Compound  Space group  Method  Remark  Result
MgAs  Fm-3m, cubic  r²SCAN  -  total magnetic moment 0.00 μB per formula unit
CrBaPO6  P312, trigonal  r²SCAN  another spin order may be lower  magnetic moment 1.00 μB/formula unit
Co3Sr  R-3m, rhombohedral  PBEsol+SOC  another spin order may be lower  total magnetic moment per formula unit 4.03 μB
HgMn3Te4  R3m, rhombohedral  DFT-LDA  not the ground state  total spin moment 14.99 μB/formula unit
FePa2Sb4  P-4m2, tetragonal  r²SCAN+rVV10  -  magnetic moment per formula unit 0.00 μB
Al6ScBC6  R-3m, rhombohedral  r²SCAN  -  magnetic moment 0.00 μB per formula unit
ZnMgSeS  P3m1, trigonal  r²SCAN  -  total spin moment 0.00 μB per formula unit
Ga11Cu3Rh5  R3m, rhombohedral  r²SCAN  -  total magnetic moment per formula unit 0.00 μB
VAlO3  R-3, rhombohedral  r²SCAN  the magnetic order is undecided  magnetic moment 0.00 μB per formula unit
AgCuC  P-3m1, trigonal  r²SCAN  -  net moment per formula unit 0.00 μB
Co(OH)3  Cm  r²SCAN+U+rVV10  -  net moment per formula unit 0.00 μB
L12 Pt3Fe  Pm-3m, cubic  r²SCAN+rVV10  in its own antiferromagnetic order  M_tot per f.u. 0.00 μ_B
TlTiS2  R3m  r²SCAN+rVV10  -  M_tot per f.u. 0.00 μ_B
BaMo2O3(PO4)(P2O7)  Cc  r²SCAN+U  -  net moment 1.0 μB/formula unit
rock-salt tin(II) telluride  -  r²SCAN+rVV10  -  total magnetic moment 0.00 μB/formula unit
OH2Br2  P21, monoclinic  optB86b-vdW  -  total magnetic moment 0.00 μB/formula unit
AlMnF7  C2221, orthorhombic  r²SCAN+U  the magnetic order is undecided  total magnetic moment 3.00 μB/formula unit
Hf2NiO5  Cc, monoclinic  r²SCAN+U  -  M_tot per f.u. 0.00 μ_B
Be2ZnO3  I-4m2, tetragonal  r²SCAN  -  net moment 0.00 μB/formula unit
Mo2SeS3  P-6m2, hexagonal  r²SCAN+rVV10  -  magnetic moment 0.00 μB per formula unit
VCr3Na3O8  C2, monoclinic  r²SCAN+U  -  total magnetic moment per formula unit 0.00 μB
CrTl2RbF6  Fm-3m, cubic  PBE+U  another spin order may be lower  net magnetic moment 3.0 μB per formula unit
Al6Fe5Mn  P4/mmm, tetragonal  rMS-RPBEl  -  magnetic moment per formula unit 5.10 μB
CuCaBa4Si8B4O28  Fmm2, orthorhombic  r²SCAN  the magnetic order is undecided  total spin moment per formula unit 1.00 μB